Calculated properties

crystal	space group	theory	result
Ga2MnSe4	#121	r2SCAN shifted to the HSE06 gap	theoretical absorption edge offset above Eg 0.13 eV; lowest photon energy with direct absorption coefficient α_dir ≥ 10 μm⁻¹ 3.24 eV; α_dir(589 nm) 1.3 per μm; η_max of an ideal 0.5 μm thick solar cell (direct transitions only) 19.4 %
C11H11NO6	#2	r2SCAN+rVV10	nitrogen 2p occupation number per atom 3.6; occupied N 2p band centre relative to the VBM -6.73 eV